DFT results

K₃Np₂PuTe₆ (C2/m) was studied in r²SCAN+rVV10, where its μ_Np equals 3.83 μ_B and its μ_Pu equals 5.03 μ_B. Within r²SCAN+U, VO2(M1) (P21/c) is found to have a μ_V of 0.82 μ_B. Co₄PdPt₃ (C2/m) was studied in r²SCAN, where its μ_Pd equals 0.30 μ_B. RbIrIO6 (P312) was studied in r²SCAN, where its μ_Ir equals 0.44 μ_B. KCrV₂O₇ (P2/c) was studied in r²SCAN+U, where its μ_Cr equals 2.38 μ_B and its μ_V equals 0.06 μ_B. La₄CoAg (C2/c) was studied in r²SCAN, where its μ_Co equals 0.85 μ_B. Within r²SCAN, Mn₃RhS₆ (R3̄) is found to have a μ_S of 0.00 μ_B. Within r²SCAN+rVV10, Cs₃CeY₂Se₆ (C2/m) is found to have a μ_Ce of 1.01 μ_B.